Calculated properties

formula	symmetry	system	theory	remark	midgap formation energy [eV]
GeSi7	P-43m, #215	substitutional N impurity at the Ge site, in the growth environment that most promotes this defect	r2SCAN with HSE06 band edges	-	3.69
MgCd7Te8	F-43m, #216	interstitial Te, in the growth environment that most promotes this defect	r2SCAN+rVV10 with HSE06 band edges	-	1.89
scheelite-type scandium vanadate	-	substitutional Cl impurity at the O site, in the growth environment that most promotes this defect	r2SCAN with HSE06 band edges	further charges may be stable	1.42
LiPrO2	P2_1/c, #14	interstitial H atom, in the growth environment that most promotes this defect	r2SCAN with HSE06 band edges	-	0.86
delafossite silver indium oxide	R-3m, #166	interstitial H atom, in equilibrium with the host's decomposition products	r2SCAN with HSE06 band edges	-	1.13
Cd2(SO4)(OH)2	C2/c, #15	substitutional In impurity at the Cd site, in the growth environment that most promotes this defect	r2SCAN with HSE06 band edges	further charges may be stable	-0.20
La3Cu3Sb4	I-43d	La vacancy, in the growth that favours it most	r2SCAN with HSE06 band edges	-	2.37
Ti3Sn7O20	Cmmm, #65	substitutional Ho impurity at the Sn site, Wyckoff 2c, x = 0.5, y = 0, z = 0.5, in the chemical potential limit that most favors the defect	r2SCAN with HSE06 band edges	further charges may be stable	0.97
K2Mg2AsP	P4mm, #99	interstitial H atom, in the growth environment that most promotes this defect	r2SCAN+rVV10 with HSE06 band edges	further charges may be stable	1.47
Sr2Bi2O7	Imma, #74	substitutional Li impurity at the Sr site, 4a site (0, 0, 0), in equilibrium with the host's decomposition products	r2SCAN with HSE06 band edges	-	2.58
cubic hafnium(IV) nitride	-	Hf vacancy defect, in equilibrium with the host's decomposition products	r2SCAN with HSE06 band edges	-	2.55
ScTiSbO6	P-31c	interstitial H, in the growth that favours it most	r2SCAN with HSE06 band edges	further charges may be stable	-0.48
CuMg2GaSe4	I-42m	Zn on Ga's site, in the growth that favours it most	r2SCAN with HSE06 band edges	further charges may be stable	0.25
SrAu2S2	I41/amd	Li on Sr's site, in the growth that favours it most	r2SCAN+rVV10 with HSE06 band edges	-	0.31
Rb5LiO2Te	P4/mmm	F on Te's site, in the growth that favours it most	r2SCAN+rVV10 with HSE06 band edges	further charges may be stable	0.38
K3AlAs2	P-1	Si on Al's site, site 2i at 0.17 0.11 0.51, in the growth that favours it most	r2SCAN+rVV10 with HSE06 band edges	-	0.07